| formula | symmetry | case | functional | remark | result |
|---|---|---|---|---|---|
| orthorhombic In$_2$Mg | Cmcm | - | r2SCAN meta-GGA | - | In 5s PDOS per atom integrated over occupied states 1.4; E$_F$-referenced center of mass of the occupied In 5s partial DOS -4.97 eV; In 5p PDOS per atom integrated over occupied states 2.2; E$_F$-referenced center of mass of the occupied In 5p partial DOS -3.28 eV |
| BiTiSbO6 | P312 | - | r2SCAN meta-GGA | - | bulk modulus K 149 GPa |
| CuSeO3 | P21/c | at 600 K | r²SCAN+rVV10 | - | median v$_g$ (heat carriers, lowest-κ direction) 1.4 km/s; κ-weighted median phonon lifetime for transport along the least conductive direction 7.6 ps |
| SiO2 | P-1 | Pb substituting for Si (site 2 of 2), 1 in 12 | PBEsol+D3(BJ) | doubtful: it includes the strain energy of another functional's geometry | substitution energy E$_{sub}$ 7.32 eV |